AgSc2S4 (silver scandium sulfide) [No. 227]; DFT (r2SCAN); energy above the convex hull 75 meV/atom; energy of cohesion 4.78 eV per atom; density of states at the Fermi energy 0.41 per eV per atom; unrenormalised electronic heat capacity coefficient 6.79 mJ/(mol K²); density 3.56 g/cm3
TiGaAs (titanium gallium arsenide) [No. 129]; PBEsol+DMFT; Sommerfeld parameter γ 5.376 mJ/(mol K²)
intermetallic Ca3Rh2Zn4 [No. 12]; DFT (r2SCAN); energy above the convex hull 70 meV/atom; energy of cohesion 2.95 eV per atom; density of states at the Fermi energy 0.35 per eV per atom; unrenormalised electronic heat capacity coefficient 7.38 mJ/(mol K²); density 5.33 g/cm3
intermetallic LaMg8Ag4 [No. 139]; DFT (r2SCAN); energy above the convex hull 2 meV/atom; energy of cohesion 2.43 eV per atom; density of states at the Fermi energy 0.54 per eV per atom; unrenormalised electronic heat capacity coefficient 16.5 mJ/(mol K²); density 4.61 g/cm3